DFT results

DFT (r2SCAN) gives a neutral vacancy on the Ga sublattice (V(Ga)) (site 1 of 3) in InGa3N4 (R3m) (cell size N_atoms = 32) (remark: doubtful: two programs disagree under PBEsol) a net μ_spin per cell of 3.001 Bohr magnetons.

r²SCAN+rVV10 gives CaSnTe2 (P4/mmm) a linear pressure coefficient of Eg of -53.8 meV/GPa, a calculated band gap volume deformation potential of 2.39 eV, a calculated slope of the minimum direct gap vs. ln(V/V0) of 2.39 eV and an inverse volume compressibility of 44.4 GPa.

DFT (r2SCAN) predicts that LaNi10Si2 (Immm) has an E_form of -0.32 eV per atom.

DFT (r2SCAN) gives MgP6N12H4 (Cmce) a linear pressure coefficient of Eg of 17.5 meV/GPa, a calculated band gap volume deformation potential of -1.93 eV, a calculated slope of the minimum direct gap vs. ln(V/V0) of -3.62 eV and an inverse volume compressibility of 110 GPa.

DFT (r2SCAN) gives ScZrGe2 (Amm2) a ρλ along the worst axis of 46.5 ×10⁻¹⁶ Ω m².

GW (G0W0 from r²SCAN) gives löllingite (FeAs2) a calculated electronic band gap of 0.49 eV. In experiments on it, the band gap is 0.2 eV (marcasite/loellingite type, 300 to 550 K, thermal gap, from slope Eg/2kT, resistivity vs temperature).

DFT (r2SCAN) predicts that UMn4P2 (P42/mnm) has a 6d-projected local density of states at the Fermi level per eV per uranium atom of 0.54, a 5f-projected local density of states at the Fermi level per eV per uranium atom of 0.59, a 3d-projected local density of states at the Fermi level per eV per manganese atom of 0.77 and a 3p-projected local density of states at the Fermi level per eV per phosphorus atom of 0.093.

DFT (LDA) predicts that Co2NiAl (P4/mmm) (under 12 GPa pressure) has a lowest ω_opt(Γ) (< 0 if imaginary) of 211.5 1/cm.